{"compound": "Al2InBAs4", "space_group": "R3m", "method": "GFN1-xTB (tight binding)", "lowest q = 0 optical phonon frequency ν_opt (minus sign if imaginary) [cm^-1]": -37.90}
{"compound": "Ni2LaMgAs2", "space_group": "P-3m1", "method": "PBEsol", "lowest q = 0 optical phonon frequency ν_opt (minus sign if imaginary) [cm^-1]": 102.3, "phonon contribution to the basal-plane electrical resistivity at 300 K [μΩ-cm]": 38.41, "phonon-limited electrical resistivity ρc at 300 K [μΩ-cm]": 30.88, "e-ph coupling constant": 0.381, "electron mean free path λ (300 K) [nm]": 5.024}
{"compound": "AlNi6Mo5", "space_group": "Immm", "method": "MACE-MPA-0 (machine-learned potential)", "lowest q = 0 optical phonon frequency ν_opt (minus sign if imaginary) [cm^-1]": 93.39}
{"compound": "AuPd2V", "space_group": "P4/mmm", "system": "-1.5% [100] uniaxial strain", "method": "r2SCAN", "lowest q = 0 optical phonon frequency ν_opt (minus sign if imaginary) [cm^-1]": 67.83}
{"compound": "Li9NS3", "space_group": "Pm-3m", "method": "PET-OMat-S (machine-learned potential)", "lowest q = 0 optical phonon frequency ν_opt (minus sign if imaginary) [cm^-1]": 168.0, "average κL at 300 K [W m-1 K-1]": 3.151, "average κL at 300 K (isotopically pure) [W m-1 K-1]": 3.167}
{"compound": "AlW", "space_group": "Fd-3m", "method": "LDA", "lowest q = 0 optical phonon frequency ν_opt (minus sign if imaginary) [cm^-1]": 152.1}
{"compound": "AlCoIrTi", "space_group": "F-43m", "system": "pressurized to 4 GPa", "method": "SevenNet-l3i5 (machine-learned potential)", "lowest q = 0 optical phonon frequency ν_opt (minus sign if imaginary) [cm^-1]": 116.5}
{"compound": "Hg2Cd3MgS6", "space_group": "P3m1", "system": "+1.6% [11-20] uniaxial strain", "method": "PBEsol", "lowest q = 0 optical phonon frequency ν_opt (minus sign if imaginary) [cm^-1]": 21.50}
{"compound": "NbTaCN", "space_group": "P6_3mc", "method": "HSE06", "lowest q = 0 optical phonon frequency ν_opt (minus sign if imaginary) [cm^-1]": 83.87}
{"compound": "AlIn5Sb6", "space_group": "P3m1", "method": "PET-MAD-S 1.6 (machine-learned potential)", "lowest q = 0 optical phonon frequency ν_opt (minus sign if imaginary) [cm^-1]": 22.35}
{"compound": "PtAgSb", "space_group": "F-43m", "method": "HSE06", "lowest q = 0 optical phonon frequency ν_opt (minus sign if imaginary) [cm^-1]": 124.0}
{"compound": "ZnCd2MgSSe3", "space_group": "Pm", "method": "HSE06", "lowest q = 0 optical phonon frequency ν_opt (minus sign if imaginary) [cm^-1]": 37.04}
{"compound": "SeOF2", "space_group": "P2_1/m", "system": "pressurized to 1 GPa", "method": "rVV10", "lowest q = 0 optical phonon frequency ν_opt (minus sign if imaginary) [cm^-1]": 69.79}
{"compound": "Ni3Ca2", "space_group": "P-3m1", "method": "PBEsol", "lowest q = 0 optical phonon frequency ν_opt (minus sign if imaginary) [cm^-1]": 84.05}
{"compound": "PtMoO4", "space_group": "I4_1md", "system": "in the unit cell of MnPtO4", "method": "PBEsol", "lowest q = 0 optical phonon frequency ν_opt (minus sign if imaginary) [cm^-1]": -132.4}
{"compound": "SnCu2MgSeTe3", "space_group": "Cm", "method": "PBEsol", "lowest q = 0 optical phonon frequency ν_opt (minus sign if imaginary) [cm^-1]": 44.31}